Simulation summary

* NiRh4CuGa2 (P4/mmm): r2SCAN with spin–orbit coupling spin magnetisation 0.27 T
* MoMnRhSi (F-43m): r2SCAN with spin–orbit coupling spin magnetisation 0.46 T
* Cs2KNiF6 (I4/mmm): r2SCAN with spin–orbit coupling spin magnetisation 0.07 T
* MgMn4S8 (R-3m): r2SCAN with spin–orbit coupling spin magnetisation 0.20 T
* CrNiRhPt (Pmmm): r2SCAN with spin–orbit coupling spin magnetisation 0.32 T
* Ni3Cu (Pmm2): r2SCAN with spin–orbit coupling spin magnetisation 0.55 T
* MnPd7As2 (I4/mmm): r2SCAN with spin–orbit coupling spin magnetisation 0.34 T
* tetragonal Heusler Pt2MnGa: r2SCAN with spin–orbit coupling spin magnetisation 0.87 T
* TaVF6 (R-3m): r2SCAN with spin–orbit coupling spin magnetisation 0.18 T
* Ca2LaNi8Pt (R-3m): r2SCAN with spin–orbit coupling spin magnetisation 0.16 T
* Co3Pt5 (Cmmm): r2SCAN with spin–orbit coupling spin magnetisation 0.88 T
* CuCrF6 (P-1): r2SCAN with spin–orbit coupling spin magnetisation 0.12 T
* Co2ZnIn (Pmmm): r2SCAN with spin–orbit coupling spin magnetisation 0.64 T
* Co3Al (P4/mmm): r2SCAN with spin–orbit coupling spin magnetisation 1.24 T
* Ca3Cr2O8 (C2): r2SCAN with spin–orbit coupling spin magnetisation 0.14 T
* Hf2FeCo (P4/mmm): r2SCAN with spin–orbit coupling spin magnetisation 0.22 T
* FeCoGeSi (P21): r2SCAN with spin–orbit coupling spin magnetisation 0.34 T
* HfFeNi4 (F-43m): r2SCAN with spin–orbit coupling spin magnetisation 0.66 T
* LaFeCo3B (P6/mmm): r2SCAN with spin–orbit coupling spin magnetisation 0.72 T
* Ti5Fe4Al (P4/mmm): r2SCAN with spin–orbit coupling spin magnetisation 0.15 T
* BaMnV2O8 (P-3): r2SCAN with spin–orbit coupling spin magnetisation 0.21 T
* Co5Zn (P-62m): r2SCAN with spin–orbit coupling spin magnetisation 1.52 T
* MnIn4SnS8 (R3m): r2SCAN with spin–orbit coupling spin magnetisation 0.18 T
* K2NaVOF5 (I4mm): r2SCAN with spin–orbit coupling spin magnetisation 0.08 T